| Formula | Space group | Case | Functional | Remark | no-phonon line energy for electron trapping by the defect in charge state +1 [eV] | Relaxation energy E_rel (electron capture, initial charge +1) [eV] | avg. phonon energy (e⁻ capture at q = +1) [meV] | Lower bound on the HR factor for electron capture at charge +1 | Classical energy barrier to non-radiative electron capture by the defect in charge state +1 [eV] | Photoluminescence peak energy for radiative recombination of a conduction-band electron with the defect in charge state +1 [eV] |
|---|---|---|---|---|---|---|---|---|---|---|
| PtO2N2 | R-3m | Cl incorporated on the O sublattice | r²SCAN+rVV10 with HSE06 band edges | further charges may be stable | 1.72 | 0.57 | 32 | 18.2 | 0.57 | 1.14 |